DFT results

VWS2Se2 (#156) / PBE+D3(BJ) / conventional cell volume: 109.3 Å³ / number of formula units Z: 1 / volume per atom: 18.22 Å³
RuPd2Al3 (P4/mmm) / DFT (r2SCAN) / unit cell volume (6 atoms): 82.94 Å³ / volume per atom: 13.82 Å³
monoclinic ZnNi$_{8}$Co$_{2}$ (C2/m, No. 12) / PET-OMat-S (machine-learned potential) / volume of the unit cell: 241.9 Å³ / number of atoms in the cell: 22 / volume per atom: 11.00 Å³
orthorhombic Ti$_{2}$PbBaO$_{6}$ (Amm2, No. 38) / MACE-MPA-0 (machine-learned potential) / volume of the unit cell (20 atoms): 266.1 Å³
rhombohedral Ca$_{2}$NBr (R$\bar{3}$m, No. 166) / DFT (r2SCAN) / unit cell volume (hexagonal axes, 12 atoms): 243.6 Å³
orthorhombic ordered Cd$_{0.25}$Zn$_{0.75}$Se$_{0.25}$Te$_{0.75}$ (Pmm2, No. 25) / RPBE / cell volume (8 atoms): 255.0 Å³
rhombohedral ordered Mg$_{0.25}$Cd$_{0.75}$S (R3m, No. 160) / r2SCAN+D3(BJ) / unit cell volume (hexagonal axes, 24 atoms): 583.8 Å³ / volume per atom: 24.32 Å³
orthorhombic LiB$_{3}$O$_{5}$ (Cmc2$_{1}$, No. 36) / DFT (r2SCAN) / unit cell volume: 263.5 Å³ / number of atoms in the cell: 36 / volume per atom: 7.320 Å³
monoclinic ErNd$_{2}$Cs$_{3}$Se$_{6}$ (C2/m, No. 12) / r2SCAN+rVV10 / unit cell volume: 796.3 Å³ / number of formula units Z: 2
tetragonal CuCo$_{2}$Ti$_{2}$ (P4/mbm, No. 127) / DFT (r2SCAN) / cell volume: 129.5 Å³ / number of formula units Z: 2 / volume per atom: 12.95 Å³
LiAgBr2 (R-3m) / r2SCAN+rVV10 / unit cell volume (hexagonal axes, Z = 3): 265.3 Å³
B2 RuSc / DFT (PBEsol) / unit-cell volume: 31.71 Å³ / number of formula units Z: 1
orthorhombic Ti$_{19}$N$_{20}$ (Cmmm, No. 65) / DFT (r2SCAN) / unit cell volume: 1501 Å³ / number of formula units Z: 4
Si / PET-OMat-S (machine-learned potential) / unit cell volume: 163.4 Å³ / number of atoms in the cell: 8 / volume per atom: 20.42 Å³
In3AlO6 (R3) / DFT-LDA / unit cell volume (hexagonal axes): 338.0 Å³ / number of atoms in the cell: 30 / volume per atom: 11.27 Å³
tetragonal Li$_{3}$SbO$_{4}$ (I4/mmm, No. 139) / SevenNet-0 (machine-learned potential) / volume of the conventional unit cell (Z = 2): 154.1 Å³ / volume per atom: 9.629 Å³
hexagonal Ba$_{2}$LiNaAs$_{2}$ (P$\bar{6}$2m, No. 189) / DFT (PBE) / conventional cell volume: 530.5 Å³ / number of formula units Z: 3
Sc2Co (I4/mcm) / DFT (PBE) / volume of the conventional unit cell (Z = 4): 223.6 Å³
monoclinic ordered Sn$_{0.5}$Ge$_{0.5}$BiSbTe$_{4}$ (C2/m, No. 12) / DFT (r2SCAN) / conventional cell volume (28 atoms): 888.7 Å³
In2GaAlSe6 (R3) / PET-OMAD-S (machine-learned potential) / cell volume (hexagonal axes, 30 atoms): 692.6 Å³
tetragonal IrCoLaGe$_{2}$ (I$\bar{4}$m2, No. 119) / vdW-DF2 / volume of the conventional unit cell (10 atoms): 200.1 Å³
In4Pb (P-3m1) / TM / unit cell volume: 130.6 Å³ / number of atoms in the cell: 5
trigonal ordered In$_{0.5}$Ga$_{0.5}$Bi (P3m1, No. 156) / DFT (PBE) / unit cell volume: 147.3 Å³ / number of atoms in the cell: 4
tetragonal MgSnO$_{2}$ (P4mm, No. 99) / PBE+D3(BJ) / cell volume (Z = 1): 68.19 Å³ / volume per atom: 17.05 Å³